Simulation summary

Compound, Space group, System, Theory, Calculated Eg [eV]
Ce3Th3O11, "Pm, no. 6", -, HSE, 0.26
Al0.25Ir0.75F3, R-3c, random alloy, HSE, 3.51